DFT results

Formula	Space group	Method	Result
orthorhombic AgBiZrS4	Imma	r2SCAN shifted to the HSE06 gap	calculated absorption onset energy minus bandgap 0.61 eV; direct-transition absorption onset at α = 10 × 10⁴ cm⁻¹ 2.41 eV; α at 589 nm (direct transitions only) 3.6 per μm; limiting efficiency of a 0.5-micrometre-thick solar cell based on the direct absorption spectrum 16.7 %
tetragonal MnPd4PtAs	P4/mmm	r2SCAN meta-GGA	g(EF) 0.26 per eV per atom
tetragonal BaSmCuO2(BO3)	P4bm	r2SCAN+U	barium electric field gradient (Vzz) 8.33 ×10²¹ V/m²; asymmetry parameter η of the Ba EFG tensor 0.00; Ba quadrupolar coupling constant CQ (absolute value) 47.5 MHz; highest NQR transition frequency for Ba 23.8 MHz; copper electric field gradient (Vzz) -9.33 ×10²¹ V/m²; asymmetry parameter η of the Cu EFG tensor 0.12
rhombohedral ScInO	R-3m	r2SCAN meta-GGA	E_form -2.2 eV per atom